Crystal, Space group, Case, Theory, Result
Zn4B6O12Te, "I-43m, no. 217", -, r2SCAN, position of the strongest Raman peak 194 1/cm; percentage of the total Raman spectral area in the strongest line 27; absolute Raman efficiency of the dominant peak 21 ×10⁻⁹ per cm per sr; total Raman scattering efficiency 78 ×10⁻⁹ per cm per sr; average ion-clamped dielectric constant 3.50
WMn3B8, "Fmmm, no. 69", -, r2SCAN, net magnetic moment μ 0.8 Bohr magnetons per atom
NbScO4, "Cmcm, no. 63", -, r2SCAN, G-modulus 41 GPa; E 104 GPa
Bi2S3, "R-3c, no. 167", electron carriers, HSE06 + SOC, "Seebeck coefficient (1e+18 cm⁻³ doping, 900 K) -115 μV/K; Seebeck coefficient (1e+19 cm⁻³ doping, 900 K) -507 μV/K; Seebeck coefficient (1e+20 cm⁻³ doping, 900 K) -327 μV/K; Seebeck coefficient (1e+21 cm⁻³ doping, 900 K) -134 μV/K"
YZnF5, C2/c, holes, HSE06 + SOC, "Seebeck coefficient (1e+18 cm⁻³ doping, 900 K) 761 μV/K; Seebeck coefficient (1e+19 cm⁻³ doping, 900 K) 563 μV/K; Seebeck coefficient (1e+20 cm⁻³ doping, 900 K) 364 μV/K; Seebeck coefficient (1e+21 cm⁻³ doping, 900 K) 164 μV/K"
Cu2AgI4, "P-42m, no. 111", -, GFN1-xTB (tight binding), elastic constant C33 25.54 GPa; elastic constant C44 10.02 GPa; Hill-averaged Poisson ratio 0.321; longitudinal sound velocity v_l (polycrystalline) 2.488 km/s; v_t (polycrystal) 1.276 km/s; Debye temperature from elastic constants 132.5 K
Sn3Bi2Sb6, "R3m, no. 160", -, r2SCAN, D_calc 7.323 g/cm3; average nearest-neighbor distance 3.009 Å; lattice constant a 4.411 Å; lattice parameter c 60.74 Å; average distance from the Sb site to its first coordination shell 3.074 Å
Rh5Sc3B2, "P4/mbm, no. 127", "(210)-oriented surface, outermost layer Sc, subsurface Sc3Rh3 and, on the other side, outermost layer Rh2B2, subsurface Rh", r2SCAN, mean E_surf 2.26 J/m^2; mean direction-averaged surface stress (tensile positive) 1.4 N/m